- InCrTe4 (space group C2/m, No. 12): HSE computed electronic band gap 0.00 eV
- HfMoN2 (space group P-6m2, No. 187), pressurized to 12 GPa: GGA-PBEsol V/N 10.4 Å³ per atom